DFT results

Calculations on a neutral Cd vacancy in MgCd2Se3 [Imm2] (30-atom cell) with DD-PBE0 (remark: doubtful) yield a cell spin magnetic moment of 2 μB.
With B3PW91, we obtain for a neutral Ti vacancy (site 1 of 2) in Zn2Ti3O8 [C2/m] (26-atom cell) a cell spin magnetic moment of 4 μB and a maximum spin magnetic moment on a single atom of 0.614 μB.
Calculations on neutral O_i in RaHfO3 [Pm-3m] (35-site supercell) with DFT-r2SCAN yield a cell spin magnetic moment of 2 μB and a maximum spin magnetic moment on a single atom of 1.094 μB.
With r2SCAN+D3(BJ)-ATM, we obtain for neutral V_Te (next to 6 Sr) in Sr4CaTe5 [I4/mmm] (30-site supercell) a cell spin magnetic moment of 0.000 μB and a maximum spin magnetic moment on a single atom of 0.000 μB.
With TASK, we obtain for a neutral O interstitial in Li6PO5Br [F-43m] (52-atom cell) a cell spin magnetic moment of 2 μB and a maximum spin magnetic moment on a single atom of 1.297 μB.
Calculations on Ir_Mo (site 1 of 2) in β′-molybdenum trioxide (sublattice concentration 1/8) with DFT-PBEsol (remark: doubtful: the moment doesn't fit the electron count, so bands are partly filled on this k-mesh) yield a cell spin magnetic moment of 2.333 μB and a maximum spin magnetic moment on a single atom of 0.724 μB.
With r2SCAN+rVV10, we obtain for Sr substituting for In (site 2 of 2) in epsilon-InSe [P-6m2] (1 in 16) a cell spin magnetic moment of 1 μB and a maximum spin magnetic moment on a single atom of 0.156 μB.
Calculations on a neutral Ba vacancy (site 2 of 2) in Ba3HfTi2O9 [P-3m1] (30-atom cell) with DFT-PBEsol yield a cell spin magnetic moment of 1.957 μB and a maximum spin magnetic moment on a single atom of 0.173 μB.
With optB86b-vdW, we obtain for W_Ge in scheelite hafnium germanate (sublattice concentration 1/4) a cell spin magnetic moment of 2.001 μB and a maximum spin magnetic moment on a single atom of 1.530 μB.
Calculations on a neutral Zn vacancy (site 2 of 2) in Cd5Zn2S7 [Cm] (28-atom cell) with DFT-PBEsol (remark: doubtful: it relaxed to a cell whose proportions differ from the given one's by over 8%) yield a cell spin magnetic moment of 0.104 μB and a maximum spin magnetic moment on a single atom of 0.025 μB.
Calculations on neutral H_i in CsC2O2 [C2/m] (40-site supercell) with DFT (LDA) yield a cell spin magnetic moment of 0.999 μB and a maximum spin magnetic moment on a single atom of 0.212 μB.
Calculations on neutral Co_Mn (next to 4 Mn and 4 Sb) in inverse Heusler Mn2CoSb (32-site supercell) with DFT-PBEsol (remark: doubtful) yield a cell spin magnetic moment of 34.01 μB.
With r2SCAN+rVV10, we obtain for As_In in indium antimonide [P3m1] (sublattice concentration 1/18) a cell spin magnetic moment of 0.000 μB and a maximum spin magnetic moment on a single atom of 0.000 μB.
Calculations on a neutral Ba vacancy (15-fold site) in Ba2YB2O6Cl [P21/m] (48-atom cell) with DFT-r2SCAN (remark: doubtful) yield a cell spin magnetic moment of 0.000 μB.
With DFT-HSE06, we obtain for neutral V_Ba in Ba2TiRuO6 [I4/mmm] (30-site supercell) a cell spin magnetic moment of 8 μB and a maximum spin magnetic moment on a single atom of 1.647 μB.
Calculations on vanadium on the aluminum site (6-fold site) in delta-Pd2Al3 (sublattice concentration 1/18) with DFT-PBEsol (remark: doubtful) yield a cell spin magnetic moment of 2.119 μB.
With DFT-PBEsol, we obtain for Sb substituting for Ge in BeHgGeSe4 [I-4] (1 in 5) (remark: doubtful) a cell spin magnetic moment of 0.333 μB and a maximum spin magnetic moment on a single atom of 0.037 μB.
With DFT (LDA), we obtain for Fe_Si in Si2CN4 [Pc] (sublattice concentration 1/8) a cell spin magnetic moment of 4 μB and a maximum spin magnetic moment on a single atom of 3.163 μB.
With DFT (LDA), we obtain for neutral V_Rb (17-fold site) in Rb2ZnAsH [P21/m] (30-site supercell) a cell spin magnetic moment of 1 μB and a maximum spin magnetic moment on a single atom of 0.081 μB.
With DFT-r2SCAN, we obtain for neutral V_Zn (site 1 of 2) in MgZn3Si2O8 [C2] (28-site supercell) a cell spin magnetic moment of 2 μB and a maximum spin magnetic moment on a single atom of 0.245 μB.
Calculations on Bi substituting for S (site 2 of 2) in SiS2 [P21/c] (1 in 24) with r2SCAN+D4 yield a cell spin magnetic moment of 1 μB and a maximum spin magnetic moment on a single atom of 0.324 μB.
Calculations on P substituting for Se in Ba4SeTe3 [Cmmm] (1 in 4) with DFT-HSE06 yield a cell spin magnetic moment of 1 μB and a maximum spin magnetic moment on a single atom of 0.713 μB.
Calculations on Cr substituting for Fe in MnFe2Al [I4/mmm] (1 in 16) with DFT (LDA) (remark: doubtful: the moment doesn't fit the electron count, so bands are partly filled on this k-mesh) yield a cell spin magnetic moment of 1.768 μB and a maximum spin magnetic moment on a single atom of 1.990 μB.
Calculations on Gd_In in cadmium indate [I41/amd] (sublattice concentration 1/8) with PBEsol+SOC yield a cell spin magnetic moment of 6.954 μB, a maximum spin magnetic moment on a single atom of 6.719 μB and a largest orbital moment magnitude on any atom of 0.020 μB.